Calculated properties

According to HSE06, CsRb$_2$Ir$_3$O$_6$ [Cm] has a lowest q = 0 optical phonon frequency ν$_{opt}$ (minus sign if imaginary) of 73.23 cm^-1. According to r2SCAN, BaAs$_2$ [C2/c] (remark: doubtful) has a lowest q = 0 optical phonon frequency ν$_{opt}$ (minus sign if imaginary) of 25.87 cm^-1.